Simulation summary

Calculations on UPt₂Si₂ (No. 12) with r2SCAN yield a ρλ product along the least favorable axis of 37.5 ×10⁻¹⁶ Ω m².